Simulation summary

monoclinic Cd₃Pb₃Se₂Te₄ (Cm) was studied in HSE06, where its unit cell volume (24 atoms) equals 829.2 Å³.

Within r²SCAN, orthorhombic WFeB (Pnma) is found to have a unit cell volume (12 atoms) of 125.5 Å³.

Within PBEsol, MgSe2 (C2/m) (remark: doubtful: it relaxed to a cell whose proportions differ from the given one's by over 8%) is found to have a unit cell volume of 147.2 Å³ and a number of atoms in the cell of 6.

tetragonal MnCo₂Tl₃ (P4/mmm) was studied in HSE06 (remark: doubtful), where its unit cell volume (Z = 1) equals 124.2 Å³.

Within mBEEF, Pb2CoNbO6 (Fm-3m) (remark: doubtful: the cells may be in different spin or electronic states, so their differences needn't come from the stated change) is found to have a unit cell volume of 480.7 Å³ and a number of formula units Z of 4.

LBO (lithium triborate) (Pna2₁) was studied in r²SCAN, where its unit cell volume (Z = 4) equals 319.7 Å³ and its volume per atom equals 8.880 Å³.

Within r²SCAN, ScHfRuFe (F-43m) is found to have a unit cell volume (Z = 4) of 252.9 Å³.

Within r²SCAN+rVV10, CsPbAlSe3 (Cmcm) is found to have a unit cell volume of 784.3 Å³ and a number of atoms in the cell of 24.

Within r²SCAN, monoclinic MgSn₂F₆ (P2₁/c) is found to have a unit cell volume of 334.1 Å³ and a number of atoms in the cell of 18.

tetragonal aluminium arsenate (I4₁md) was studied in r²SCAN, where its unit cell volume (Z = 4) equals 215.1 Å³.

CaAg2Ge2 (I4/mmm) was studied in PET-OMAD-S (machine-learned potential), where its unit cell volume equals 198.1 Å³, its number of atoms in the cell equals 10 and its volume per atom equals 19.81 Å³.

Within r²SCAN, tetragonal Rb₂Mg₂HF₅ (P4/mmm) is found to have a unit cell volume of 134.5 Å³ and a number of atoms in the cell of 10.